Simulation summary

With PBE0, we obtain for cubic TlI a volume of the unit cell of 77.14 Å³ and a number of formula units Z of 1.
With r²SCAN, we obtain for BaSrZrS2Te2 [Cmcm, no. 63] a unit cell volume of 866.8 Å³ and a number of atoms in the cell of 28.
With PET-MAD-S 1.6 (machine-learned potential), we obtain for ScAlN2 [C2/m, no. 12] a unit cell volume of 184.9 Å³ and a number of atoms in the cell of 16.
Calculations on SnSi2Ge3 [I-4m2] with revPBE yield a cell volume V (Z = 2) of 299.5 Å³ and a volume per atom of 24.96 Å³.
Calculations on BaEu [P4/nmm] with r²SCAN yield a cell volume V of 219.2 Å³ and a number of formula units Z of 2.
Calculations on InGeSe3 [R-3, no. 148] with r²SCAN yield a unit-cell volume (hexagonal axes, Z = 6) of 803.4 Å³ and a volume per atom of 26.78 Å³.
Calculations on PtF2Br2 [Cmmm, no. 65] with HSE06+D3(BJ) yield a unit cell volume (10 atoms) of 187.8 Å³.
Calculations on RbBH4 [F-43m] with r²SCAN yield a volume of the conventional unit cell of 388.3 Å³ and a number of formula units Z of 4.
With r2SCAN+SOC, we obtain for HfTaSi [P4/mbm] a conventional cell volume of 205.2 Å³ and a number of atoms in the cell of 12.
With PET-OMat-S+D3(BJ) (machine-learned potential), we obtain for InGa2AlAs4 [I-4, no. 82] a unit cell volume of 387.0 Å³ and a number of formula units Z of 2.
Calculations on GeSi7 [P-43m, no. 215] with r²SCAN yield a volume of the unit cell of 163.5 Å³ and a number of atoms in the cell of 8.
With r2SCAN+rVV10, we obtain for C10H14N2O4 [P-1, no. 2] a cell volume V (60 atoms) of 479.4 Å³ and a volume per atom of 7.990 Å³.
With r²SCAN, we obtain for Zn2(PO4)(OH) [P-1] a conventional cell volume (18 atoms) of 194.4 Å³ and a volume per atom of 10.80 Å³.
With r²SCAN, we obtain for ScNb4GaSi3 [Pc, no. 7] a volume of the conventional unit cell of 297.7 Å³ and a number of atoms in the cell of 18.
Calculations on CsK2MnCl8 [P2/m, no. 10] with r2SCAN+U+rVV10 yield a cell volume V of 320.0 Å³ and a number of atoms in the cell of 12.
Calculations on Ba2CdUS5 [Cmc21, no. 36] with r2SCAN+rVV10 yield a conventional cell volume (Z = 4) of 960.1 Å³ and a volume per atom of 26.67 Å³.
Calculations on Ni7GeSi6 [P4/mmm] with GGA-PBEsol yield a volume of the conventional unit cell of 159.3 Å³ and a number of atoms in the cell of 14.
With r2SCAN+rVV10, we obtain for HfF4 [R3m, no. 160] a unit cell volume (hexagonal axes, Z = 3) of 184.2 Å³.
With MACE-MPA-0 (machine-learned potential), we obtain for RhCo2Ni2Al5 [P4/mmm, no. 123] a volume of the unit cell (Z = 1) of 121.6 Å³.
Calculations on CsRbLi2I4 [Imm2, no. 44] with rSCAN yield a volume of the unit cell (16 atoms) of 668.4 Å³.
With HISS, we obtain for Pt10PbSi [Pmmm, no. 47] a unit cell volume (Z = 1) of 184.6 Å³.
With GGA-PBEsol, we obtain for LaLuAg2O6 [R32, no. 155] a cell volume V (hexagonal axes) of 380.0 Å³ and a number of formula units Z of 3.
With r2SCAN+rVV10, we obtain for C2H5Cd2N5O8S2 [P-1] a cell volume (48 atoms) of 496.8 Å³.
Calculations on HeCoF3 [P-6, no. 174] with r2SCAN+U yield a cell volume (15 atoms) of 182.2 Å³ and a volume per atom of 12.15 Å³.